{"compound": "Hf3MoZr2C2N4", "space_group": "Amm2", "method": "PET-OMat-S (machine-learned potential)", "Debye characteristic temperature from elastic data [K]": 551.3}